First-principles data

compound & space group & functional & result \\
\hline
Na2Nb3B14 & P6/mmm & DFT-PBE & unit cell volume (19 atoms) 174.4 Å³ \\
LaBi15O24 & P1 & r2SCANh & unit cell volume (Z = 1) 720.0 Å³ \\
Ga7As4Sb3 & R3m & PET-OMat-S+D3(BJ) (machine-learned potential) & unit cell volume (hexagonal axes, 42 atoms) 1068 Å³ \\
silicon dioxide (SiO2) & Cc & DFT-PBEsol & unit cell volume 372.0 Å³; number of atoms in the cell 24; volume per atom 15.50 Å³ \\
Rb2CaMgF6 & Fm-3m & r2SCAN+D3(BJ) & unit cell volume 602.2 Å³; number of atoms in the cell 40 \\
Ge6SiC & R3m & DFT-PBEsol & unit cell volume (hexagonal axes, Z = 3) 471.2 Å³ \\
Zr6CON & P42nm & DFT (r2SCAN) & unit cell volume 295.0 Å³; number of formula units Z 2 \\
TiCoC2 & P4/nmm & DFT (r2SCAN) & unit cell volume (8 atoms) 73.78 Å³ \\
rhombohedral BaTiO3 & R3m & DFT-PBE & unit cell volume (hexagonal axes) 200.9 Å³; number of atoms in the cell 15; volume per atom 13.39 Å³ \\
cubic gallium(III) phosphide & - & DFT-PBE & unit cell volume (Z = 4) 170.4 Å³ \\
SrPdPO6 & P312 & r2SCAN+rVV10 & unit cell volume (Z = 1) 110.6 Å³ \\
VFe14Co & Cmmm & DFT (r2SCAN) & unit cell volume 374.1 Å³; number of formula units Z 2 \\
BaAg2O2 & I41/amd & DFT-PBEsol & unit cell volume (Z = 4) 360.1 Å³ \\
Ga2Al2AsP3 & P3m1 & r2SCAN+SOC & unit cell volume 168.1 Å³; number of formula units Z 1 \\
ZnTiN2 & P-4m2 & DFT (r2SCAN) & unit cell volume 47.64 Å³; number of atoms in the cell 4 \\
Cs4Y3ScTe8 & R-3m & r2SCAN+rVV10 & unit cell volume (hexagonal axes, Z = 3) 1827 Å³ \\
Ca2P2S6 & P21/c & DFT (r2SCAN) & unit cell volume 443.8 Å³; number of formula units Z 2; volume per atom 22.19 Å³ \\
τ-Hf2Ni21B6 & - & DFT (r2SCAN) & unit cell volume (116 atoms) 1151 Å³ \\
GeO2 & C2221 & revPBE & unit cell volume 409.2 Å³; number of atoms in the cell 24 \\
OsInGa2 & P42/mnm & DFT (r2SCAN) & unit cell volume 306.7 Å³; number of formula units Z 4 \\
NaLa2RbTe4 & P2/m & B3LYP & unit cell volume (8 atoms) 324.0 Å³ \\
1T-vanadium(IV) telluride & - & BEEF-vdW & unit cell volume 82.00 Å³; number of atoms in the cell 3 \\
VMoP2 & P-3m1 & DFT (r2SCAN) & unit cell volume 221.8 Å³; number of formula units Z 4 \\
rutile (titania) & - & DFT (LDA) & unit cell volume (6 atoms) 60.22 Å³ \\
Y10Sn4C3 & I4/mmm & DFT (r2SCAN) & unit cell volume 833.0 Å³; number of atoms in the cell 34 \\
ZnSiO3 & R32 & SevenNet-0 (machine-learned potential) & unit cell volume (hexagonal axes, Z = 6) 274.7 Å³; volume per atom 9.155 Å³ \\
Ta2NbCN2 & Pm & hybrid DFT (HSE06) & unit cell volume (Z = 1) 69.19 Å³ \\
ZrMoCSi & R3m & DFT (r2SCAN) & unit cell volume (hexagonal axes, 12 atoms) 174.3 Å³; volume per atom 14.53 Å³ \\
bismuth orthotantalate (BiTaO4) & P-1 & r2SCAN+rVV10 & unit cell volume (24 atoms) 322.1 Å³ \\
BaSr3Pd4Te4 & C2 & MACE-MPA-0 (machine-learned potential) & unit cell volume 692.7 Å³; number of atoms in the cell 24 \\
CsCd4PAs2 & P4/mmm & DFT-PBEsol & unit cell volume 209.3 Å³; number of atoms in the cell 8 \\
TaMo2 & I4/mmm & PET-MAD-S 1.6 (machine-learned potential) & unit cell volume 98.55 Å³; number of formula units Z 2 \\